DFT results

[G₀W₀@r2SCAN (with r2SCAN's spin-orbit coupling added)] Al2Ge5O13 (C2/c): computed Eg^dir (G0W0+SOC) = 5.75 eV, computed direct QP gap minus fundamental QP gap (G_0W_0, SOC included) = 0.00 eV